Co$_{6}$SiSb [P4/mmm], under uniaxial strain of -0.75% in the [001] direction; PBEsol+DMFT; coefficient of the T-linear term in the electronic heat capacity: 60.280 mJ/(mol K²)
Li4GeS4 [Pnma]; r2SCAN; phonon entropy at 50 K: 18.9 J/(mol K); phonon entropy at 100 K: 63.0 J/(mol K); phonon entropy at 200 K: 153.9 J/(mol K); phonon entropy at 298 K: 226.8 J/(mol K); phonon entropy at 600 K: 371.7 J/(mol K); phonon entropy at 1000 K: 483.3 J/(mol K)
LaRhIn [P-62m]; r2SCAN, harmonic, at constant volume; r2SCAN harmonic phonon heat capacity at 298 K: 73.5 J/(mol K)
NbSnS$_{2}$Se$_{2}$ [C2/m]; PBEsol+DMFT (remark: doubtful: differences from other cells or methods may come from unequal k-meshes, smearings or other settings); coefficient of the T-linear term in the electronic heat capacity: 7.374 mJ/(mol K²)
Ca$_{2}$HfSnN$_{4}$ [P2/m]; r2SCAN; phonon entropy at 50 K: 8.8 J/(mol K); phonon entropy at 100 K: 37.6 J/(mol K); phonon entropy at 200 K: 104.0 J/(mol K); phonon entropy at 298 K: 161.6 J/(mol K); phonon entropy at 600 K: 284.8 J/(mol K); phonon entropy at 1000 K: 383.2 J/(mol K)
ZnCoFe4O8 [F-43m]; r2SCAN+U; constant-volume heat capacity (Cv, 50 K): 28 J/(mol K); constant-volume heat capacity (Cv, 100 K): 97 J/(mol K); constant-volume heat capacity (Cv, 200 K): 211 J/(mol K); constant-volume heat capacity (Cv, 298 K): 270 J/(mol K); constant-volume heat capacity (Cv, 600 K): 326 J/(mol K); constant-volume heat capacity (Cv, 1000 K): 340 J/(mol K)
Ca8Mn15SnSb16 [Cm], element: Sn; a learned potential, harmonic, at constant volume, without any electrons' part, on a structure that the potential relaxed and DFT didn't; harmonic heat capacity at 298 K by a learned potential: 964 J/(mol K)
Co$_{5}$Ge [P$\bar{3}$m1], under 5 GPa pressure; PBEsol+DMFT; coefficient of the T-linear term in the electronic heat capacity: 153.18 mJ/(mol K²)
Zr$_{2}$VC$_{3}$ [Immm]; PBEsol+DMFT; coefficient of the T-linear term in the electronic heat capacity: 6.474 mJ/(mol K²)
InMo$_{3}$Te$_{3}$ [P6$_{3}$/m]; r2SCAN+rVV10; constant-volume heat capacity (Cv, 50 K): 71.4 J/(mol K); constant-volume heat capacity (Cv, 100 K): 122.5 J/(mol K); constant-volume heat capacity (Cv, 200 K): 157.5 J/(mol K); constant-volume heat capacity (Cv, 298 K): 165.9 J/(mol K); constant-volume heat capacity (Cv, 600 K): 172.2 J/(mol K); constant-volume heat capacity (Cv, 1000 K): 173.6 J/(mol K)
Sr$_{2}$Pd$_{3}$Ge$_{2}$ [C2/m]; r2SCAN; E above hull: 52 meV/atom; E$_{coh}$ per atom: 4.09 eV per atom; density of states at the Fermi level: 0.22 per eV per atom; bare Sommerfeld coefficient: 3.57 mJ/(mol K²); density: 6.93 g/cm3
kappa-phase Hf$_{9}$W$_{4}$Ni; r2SCAN; E above hull: 0.0 meV/atom; E$_{coh}$ per atom: 6.85 eV per atom; density of states at the Fermi level: 0.91 per eV per atom; bare Sommerfeld coefficient: 30.0 mJ/(mol K²); density: 14.47 g/cm3; ΔE$_{f}$ with SOC: -0.149 eV per atom